First-principles data

Calculations on NiCo3 (space group #123) with MEAM (force field) yield an elastic constant C11 of 161.3 GPa, an elastic constant C12 of 224.9 GPa, an elastic constant C13 of 185.0 GPa, an elastic constant C33 of 226.1 GPa and an elastic constant C44 of 125.3 GPa.

Calculations on K2CaP2O6 (space group #12) with r²SCAN shifted to the HSE06 gap yield an energy at which direct absorption first reaches 1 per micrometre of 7.22 eV, a calculated absorption threshold measured from the band-gap energy of 0.65 eV, an energy at which direct absorption first reaches 10 per micrometre of 7.61 eV, a direct absorption coefficient at 589 nm of 0.00 per μm and a theoretical maximum power conversion efficiency of a 0.5 μm thick solar cell from direct absorption of 0.0 %.